Computed values

- Pb2SeTe (Pmmn): DFT-PBEsol unit cell volume 247.2 Å³, number of formula units Z 2, volume per atom 30.90 Å³
- NaCo2In9 (P6/mmm): r²SCAN+rVV10 unit cell volume 271.8 Å³, number of atoms in the cell 12
- CoTe5 (Cmmm): DFT-PBEsol unit cell volume (12 atoms) 328.0 Å³, volume per atom 27.33 Å³
- InAuBa2O4 (P4/mmm): MACE-MPA-0 (machine-learned potential) unit cell volume 153.1 Å³, number of atoms in the cell 8, volume per atom 19.14 Å³
- VTiGe2 (Cmmm): PET-OMat-S (machine-learned potential) unit cell volume 123.0 Å³, number of formula units Z 2
- Cr4BaS7 (P21/c): DFT (r2SCAN) unit cell volume (48 atoms) 923.5 Å³
- HfTiV2Zn12 (I4/mmm): DFT-PBE unit cell volume 474.3 Å³, number of formula units Z 2
- Al2Hf4CN (P-3m1): DFT (r2SCAN) unit cell volume 128.5 Å³, number of formula units Z 1
- Fe8Pt (R-3): DFT (r2SCAN) unit cell volume (hexagonal axes, Z = 3) 329.1 Å³
- MnCo2Ge (Fm-3m): DFT (r2SCAN) unit cell volume (Z = 4) 183.9 Å³
- ordered Mg0.25Hg0.75S (P-43m): DFT-PBEsol unit cell volume (8 atoms) 197.7 Å³
- NbTa2N3 (P-62m): DFT-PBEsol unit cell volume (6 atoms) 67.36 Å³, volume per atom 11.23 Å³